First-principles data

* SrCaAuSi3 in Fmmm: r2SCAN interband contribution to ε_2 at 3 eV 13, interband contribution to ε_2 at 5 eV 6.8